formula & symmetry & method & unit cell volume [Å³] & number of atoms in the cell \\
\hline
monoclinic Ba$_{2}$Sc$_{4}$HfZrO$_{12}$ & Pm, monoclinic & DFT (PBEsol) & 250.7 & 20 \\